According to DFT-r2SCAN, NiPtAl2 (P4/mmm) has a nearest-neighbour Ni–Al distance of 2.50 Å and a nearest-neighbour Pt–Al distance of 2.64 Å. At the r2SCAN+rVV10 level, Sn4Se3S (Pmn2_1, no. 31) shows a nearest-neighbour Sn–S distance of 2.65 Å and a nearest-neighbour Sn–Se distance of 2.81 Å.